Simulation summary

a learned potential, on a structure that the potential relaxed and DFT didn't predicts that triclinic Fe4BeB7 in P1 has an equilibrium volume V0 from ML force field relaxation only (no DFT relaxation) of 7.31 Å³ per atom, a MLIP formation energy (MLIP-relaxed structure, no DFT relaxation) of -0.144 eV/atom and a ΔE_MLIP vs. competing phases (MLIP-relaxed, not DFT-relaxed) of 95 meV/atom.

a learned potential, on a structure that the potential relaxed and DFT didn't gives Al2C3N6 in R-3c an equilibrium volume V0 from ML force field relaxation only (no DFT relaxation) of 10.49 Å³ per atom, a MLIP formation energy (MLIP-relaxed structure, no DFT relaxation) of -0.451 eV/atom and a ΔE_MLIP vs. competing phases (MLIP-relaxed, not DFT-relaxed) of 158 meV/atom.